DFT results

1. Cl6 Ir1 K2 Li1 [P3̄m1, no. 164]: r2SCAN+rVV10 cohesive energy with spin-orbit coupling 3.48 eV/atom
2. Ca1 Ir1 O6 Y1 [P3̄1c, no. 163]: r²SCAN cohesive energy with spin-orbit coupling 5.37 eV/atom
3. F2 Ir1 O1 [Pca2₁, no. 29]: r2SCAN+rVV10 cohesive energy with spin-orbit coupling 4.23 eV/atom
4. N3 Na3 W1 [Cc, no. 9]: r²SCAN cohesive energy with spin-orbit coupling 4.20 eV/atom
5. O6 Pt2 Rb2 Zn1 [C2/m, no. 12]: r²SCAN cohesive energy with spin-orbit coupling 3.96 eV/atom
6. Ir1 La4 O7 [C2/m, no. 12]: r²SCAN cohesive energy with spin-orbit coupling 6.62 eV/atom
7. Cr1 Hf1 O6 Pt1 [P4₂nm, no. 102]: r²SCAN cohesive energy with spin-orbit coupling 5.66 eV/atom
8. Hf1 N2 Zn1 [P3m1, no. 156]: r²SCAN cohesive energy with spin-orbit coupling 5.44 eV/atom
9. La6 N4 Pt1 [Cmcm, no. 63]: r²SCAN cohesive energy with spin-orbit coupling 5.64 eV/atom